First-principles data

Within rev-vdW-DF2, monoclinic Ti2VS4Te2 in C2/m, no. 12 is found to have a formation energy from the elements of -1.07 eV/atom. cubic BaVO3 was studied in r2SCAN, where its density equals 6.44 g cm⁻³, its energy relative to the most stable decomposition products equals 79 meV atom⁻¹, its cohesive energy Ec equals 6.00 eV/atom and its N(EF) equals 0.30 per eV per atom.